Calculated properties

Crystal & Symmetry & Theory & Long-wavelength limit of the optical refractive index n$_∞$ & High-frequency dielectric constant & Refractive index n (λ = 589 nm) & Double refraction at long wavelengths & Δn(589 nm) & V-number \\
\hline
C$_{20}$H$_{24}$N$_6$NiO$_4$ & P$\bar{1}$, No. 2 & r2SCAN+rVV10 shifted to the HSE06 gap & 1.83 & 3.35 & 1.91 & 0.261 & 0.339 & 11 \\